{"compound": "hexagonal CdZnS2", "space_group": "P-6m2", "method": "rev-vdW-DF2", "unit cell volume [Å³]": 208.5, "number of formula units Z": 2}
{"compound": "tetragonal K2Ca2SbBi", "space_group": "P4mm", "method": "HSE06", "unit cell volume (6 atoms) [Å³]": 241.5, "volume per atom [Å³]": 40.25}
{"compound": "rhombohedral Ag3Ga", "space_group": "R-3m", "method": "PBEsol", "unit cell volume (hexagonal axes, Z = 3) [Å³]": 196.7}
{"compound": "trigonal ScAlP2", "space_group": "P3m1", "method": "LDA", "conventional cell volume [Å³]": 89.52, "number of formula units Z": 1}
{"compound": "cubic Mg4In3Ga3", "space_group": "I-43d", "method": "r2SCAN", "unit cell volume [Å³]": 874.8, "number of formula units Z": 4, "volume per atom [Å³]": 21.87}
{"compound": "hexagonal CuTaW2S6", "space_group": "P63/mcm", "method": "r2SCAN+rVV10", "unit cell volume [Å³]": 337.0, "number of formula units Z": 2}
{"compound": "tetragonal YAsO2F2", "space_group": "P-4m2", "method": "LDA", "unit cell volume (Z = 1) [Å³]": 71.42}
{"compound": "rhombohedral BiSbTe3", "space_group": "R3m", "method": "HSE06+D3", "volume of the unit cell (hexagonal axes, Z = 3) [Å³]": 470.9}